Calculated properties

BaSr3Ga4In4 (Pm)
functional: r2SCAN
avg. 1NN shell distance (Ga site): 2.838 Å